Calculated properties

formula; symmetry; functional; formation energy [eV/atom]
tetragonal Ruddlesden-Popper Sr3Hf2O7; I4/mmm; r²SCAN; -3.5